Calculated properties

Th₃P₂N₂ (No. 166) / r²SCAN with spin–orbit coupling / valence split off energy: 0.14 eV / valence spin splitting: 0.00 meV / valence spin splitting coefficient α: 0.00 eV Å / conduction spin splitting: 0.00 meV / conduction spin splitting coefficient α: 0.00 eV Å